Calculated properties

A15 Nb by SCAN+rVV10 -> volume of the conventional unit cell 145.7 Å³, number of atoms in the cell 8, volume per atom 18.22 Å³
K<sub>5</sub>CuSe<sub>3</sub> (space group P-62m, #189) by PET-OMat-S (machine-learned potential) -> volume of the conventional unit cell (Z = 1) 327.8 Å³, volume per atom 36.42 Å³
LaCeO2Cl2 (space group P4mm) by r²SCAN+U -> volume of the conventional unit cell 116.3 Å³, number of formula units Z 1
AgHgBr<sub>2</sub>Cl (space group P2<sub>1</sub>/m, #11) by r²SCAN+rVV10 -> volume of the conventional unit cell (Z = 2) 276.3 Å³
cubic Li3Bi (space group Fm-3m) by DFT (r2SCAN) -> volume of the conventional unit cell 304.1 Å³, number of atoms in the cell 16, volume per atom 19.00 Å³
delta-YH<sub>2</sub> (space group Fm-3m, #225) by r²SCAN+rVV10 -> volume of the conventional unit cell 139.7 Å³, number of formula units Z 4, volume per atom 11.64 Å³
Zn2SiO4 (space group I-42d) by DFT-PBEsol -> volume of the conventional unit cell 318.4 Å³, number of atoms in the cell 28, volume per atom 11.37 Å³
Ta2S3 (space group P-31m) by DFT (r2SCAN) -> volume of the conventional unit cell 360.0 Å³, number of formula units Z 4
GeSi<sub>5</sub> (space group Pmma, #51) by SevenNet-0 (machine-learned potential) -> volume of the conventional unit cell (12 atoms) 250.4 Å³
Sn<sub>3</sub>O<sub>4</sub> (space group P4<sub>2</sub>/mbc, #135) by DFT (r2SCAN) -> volume of the conventional unit cell (Z = 4) 468.7 Å³
InAl<sub>2</sub>As<sub>2</sub>P (space group Pm, #6) by SevenNet-0+D3(BJ) (machine-learned potential) -> volume of the conventional unit cell 282.8 Å³, number of atoms in the cell 12, volume per atom 23.57 Å³
Al1 O3 Ti1 (space group R3c, #161) by DFT (LDA) -> volume of the conventional unit cell (hexagonal axes, 30 atoms) 276.0 Å³, volume per atom 9.199 Å³
Zr5TiPd10 (space group I4mm) by DFT (r2SCAN) -> volume of the conventional unit cell 550.5 Å³, number of atoms in the cell 32, volume per atom 17.20 Å³
Ta<sub>3</sub>Co<sub>4</sub>Ge<sub>2</sub>Si<sub>2</sub> (space group Immm, #71) by DFT-PBEsol -> volume of the conventional unit cell (22 atoms) 287.6 Å³, volume per atom 13.07 Å³
B33 ZrNi by revPBE -> volume of the conventional unit cell (8 atoms) 136.6 Å³
Ti<sub>3</sub>W<sub>5</sub> (space group C2, #5) by DFT (r2SCAN) -> volume of the conventional unit cell (16 atoms) 255.0 Å³, volume per atom 15.94 Å³
NiCu<sub>2</sub>Sn<sub>4</sub> (space group C2/m, #12) by HSE12 -> volume of the conventional unit cell 265.5 Å³, number of formula units Z 2
CrAsSe<sub>4</sub> (space group P2/m, #10) by rev-vdW-DF2 -> volume of the conventional unit cell 127.8 Å³, number of atoms in the cell 6
RbRa2Nb3O10 (space group Cm) by hybrid DFT (HSE06) -> volume of the conventional unit cell (Z = 2) 479.7 Å³
Cs2SnHgI6 (space group R-3) by DFT (r2SCAN) -> volume of the conventional unit cell (hexagonal axes) 1358 Å³, number of atoms in the cell 30
Cd<sub>2</sub>CoC<sub>10</sub>N<sub>4</sub>O<sub>8</sub>H<sub>14</sub>Cl<sub>4</sub> (space group P-1, #2) by BEEF-vdW -> volume of the conventional unit cell 564.7 Å³, number of atoms in the cell 43
PbTi<sub>4</sub>O<sub>9</sub> (space group C2, #5) by r²SCAN+rVV10 -> volume of the conventional unit cell 378.4 Å³, number of atoms in the cell 28
NaAgSc<sub>2</sub>Se<sub>4</sub> (space group P4/mmm, #123) by DFT (LDA) -> volume of the conventional unit cell (Z = 1) 160.4 Å³, volume per atom 20.05 Å³
Cu<sub>2</sub>ZnSiSe<sub>2</sub>S<sub>2</sub> (space group P-4c2, #116) by r²SCANh -> volume of the conventional unit cell 622.4 Å³, number of atoms in the cell 32